DFT results

Q: What does DFT (r2SCAN) give for YHfF7 (P21)?
A: The spontaneous polarisation is 0.0 μC/cm², the upper bound on the polarization switching barrier is 0.3 meV/atom, the upper limit on the depth of the polar energy well is 0.3 meV/atom and the excess energy of the non-polar reference phase over the polar crystal is 0.3 meV/atom.

Q: What does r2SCAN+rVV10 give for Sr<sub>2</sub>InSbS<sub>5</sub> (Cmc2<sub>1</sub>, no. 36)?
A: The spontaneous polarisation is 29.3 μC/cm², the upper bound on the polarization switching barrier is 109 meV/atom, the upper limit on the depth of the polar energy well is 109 meV/atom, the upper bound on the ideal switching field is 58.0 MV/cm and the excess energy of the non-polar reference phase over the polar crystal is 109 meV/atom.

Q: What does r2SCAN+rVV10 give for Ca<sub>3</sub>GeSe<sub>4</sub> (Pmm2, no. 25)?
A: The spontaneous polarisation is 15.1 μC/cm², the upper bound on the polarization switching barrier is 10.0 meV/atom, the upper limit on the depth of the polar energy well is 10.0 meV/atom, the upper bound on the ideal switching field is 7.1 MV/cm and the excess energy of the non-polar reference phase over the polar crystal is 10.0 meV/atom.

Q: What does r2SCAN+rVV10 give for ReNCl<sub>4</sub> (rhenium nitride tetrachloride) (I4, no. 79) (remark: The polarisation is more than these shifts could carry, so its branch is doubtful)?
A: The spontaneous polarisation is 57.6 μC/cm², the upper bound on the polarization switching barrier is 120 meV/atom, the upper limit on the depth of the polar energy well is 120 meV/atom, the upper bound on the ideal switching field is 38.8 MV/cm and the excess energy of the non-polar reference phase over the polar crystal is 120 meV/atom.

Q: What does r2SCAN+U give for SrCaMnGaO5 (C2)?
A: The spontaneous polarisation is 36.6 μC/cm² and the upper bound on the polarization switching barrier is 62.1 meV/atom.

Task: estimate the DFT (r2SCAN) result for chalcopyrite silver thioaluminate.
Answer: spontaneous polarisation 0.0 μC/cm²

Q: What does DFT (r2SCAN) give for Sr2MgHfS5 (Cmc21)?
A: The spontaneous polarisation is 34.5 μC/cm², the upper bound on the polarization switching barrier is 36.2 meV/atom, the upper limit on the depth of the polar energy well is 33.2 meV/atom, the upper bound on the ideal switching field is 34.7 MV/cm and the excess energy of the non-polar reference phase over the polar crystal is 33.2 meV/atom.

Q: What does DFT (r2SCAN) give for Ga<sub>2</sub>S<sub>3</sub> (digallium trisulfide) (P6<sub>1</sub>22, no. 178)?
A: The spontaneous polarisation is 0.0 μC/cm².

Task: estimate the DFT (r2SCAN) result for CdBeSe<sub>2</sub> (Pna2<sub>1</sub>, no. 33).
Answer: spontaneous polarisation 58.6 μC/cm², upper bound on the polarization switching barrier 206 meV/atom, upper limit on the depth of the polar energy well 206 meV/atom, upper bound on the ideal switching field 37.3 MV/cm and excess energy of the non-polar reference phase over the polar crystal 206 meV/atom